## Mn2VGe(110) surface (Fm-3m)
RPBE results
remark: on (110), C next to Mn and V, O to V
activation barrier Ea for CO(ads) dissociation calculated with the RPBE functional: 1.46 eV
ETS for CO dissociation in RPBE: -0.25 eV